DFT results

Formula, Symmetry, Method, Result
K2Mg(SeO3)2, R-3m, r2SCAN, abs(CQ) for Mg 1.44 MHz; frequency of the uppermost Mg NQR line 0.433 MHz; Vzz(Se) -34.6 ×10²¹ V/m²; asymmetry parameter η of the Se EFG tensor 0.00; Vzz(O) 13.6 ×10²¹ V/m²; asymmetry parameter η of the O EFG tensor 0.01
BaCu6Ge2, P4/mmm, r2SCAN, abs(CQ) for Ge 11.4 MHz; frequency of the uppermost Ge NQR line 1.91 MHz